Calculated properties

formula, symmetry, theory, result
CuAl2CrTi2S8, Cm, DFT (r2SCAN), orbital-resolved DOS at EF for Cu 3d (eV⁻¹ per Cu atom) 0.013; orbital-resolved DOS at EF for Al 3p (eV⁻¹ per Al atom) 0.006; orbital-resolved DOS at EF for Cr 3d (eV⁻¹ per Cr atom) 0.098; orbital-resolved DOS at EF for Ti 3d (eV⁻¹ per Ti atom) 0.28; orbital-resolved DOS at EF for S 3p (eV⁻¹ per S atom) 0.010
MgCr5Te3Se5, Cm, DFT (PBEsol), cell volume per atom 21.4 Å³/atom
Ca2CoPt4Ge3, P-4m2, DFT (r2SCAN), electronic density of states N(EF) with SO coupling 0.56 per eV per atom
GaAsF6, R-3, r2SCAN+rVV10, maximum M2 (longitudinal acoustic mode) 24.22 10⁻¹⁵ s³/kg; maximum Brillouin figure of merit n⁷p²/(ρv) 235.9 10⁻⁹ m² s/kg; pressure dependence of the mean index of refraction d⟨n⟩/dP 21.25 10⁻³ per GPa; highest photoelastic stress coefficient 24.8 per TPa